Calculated properties

Ac<sub>3</sub>Ta<sub>2</sub>N<sub>5</sub>S<sub>2</sub> (I4/mmm) by r²SCAN → volume of the unit cell (24 atoms) 412.1 Å³
Cu<sub>2</sub>Al<sub>3</sub> (P-3m1) by PBEsol → unit-cell volume 72.43 Å³, number of atoms in the cell 5
cubic perovskite CsSrF<sub>3</sub> by PET-OMat-S+D3(BJ) (machine-learned potential) → cell volume V (Z = 1) 110.2 Å³
Bi<sub>2</sub>PdHfSe<sub>6</sub> (P2<sub>1</sub>/c) by r2SCAN+rVV10 → cell volume (Z = 4) 1038 Å³, volume per atom 25.96 Å³
CuMnGaS<sub>3</sub> (Cm) by r2SCAN+rVV10 → volume of the unit cell (Z = 2) 231.7 Å³
Ba<sub>2</sub>ZnSF<sub>4</sub> (Amm2) by r²SCAN → cell volume (Z = 2) 288.0 Å³
SrGa<sub>2</sub>Si<sub>2</sub> (P-3m1) by HSE06 → volume of the unit cell 112.7 Å³, number of atoms in the cell 5
Sn<sub>3</sub>S<sub>2</sub>Se<sub>2</sub>Te<sub>2</sub> (P3m1) by r2SCAN+rVV10 → unit-cell volume 244.6 Å³, number of formula units Z 1
In<sub>2</sub>S (P-3m1) by MACE-MPA-0 (machine-learned potential) → unit-cell volume 79.61 Å³, number of atoms in the cell 3
Pd<sub>3</sub>Zn (R-3m) by PBEsol → cell volume V (hexagonal axes, Z = 3) 169.5 Å³, volume per atom 14.13 Å³
Ir<sub>4</sub>Ru<sub>5</sub> (I4/mmm) by PBEsol → cell volume 245.6 Å³, number of formula units Z 2
InSeBr (P3m1) by HSE06+D3 → unit cell volume (Z = 1) 86.72 Å³
In<sub>7</sub>P<sub>6</sub>Sb (R3m) by HSE06 → unit-cell volume (hexagonal axes, Z = 3) 1130 Å³, volume per atom 26.90 Å³
Ta<sub>3</sub>SbO<sub>10</sub> (Pmm2) by r2SCAN+D3(BJ) → unit cell volume (14 atoms) 191.3 Å³
ScGa<sub>3</sub>O<sub>6</sub> (P-3m1) by PBE → unit cell volume (10 atoms) 110.4 Å³
La5AgAl2 (I4/mcm) by r²SCAN → cell volume (Z = 4) 1001 Å³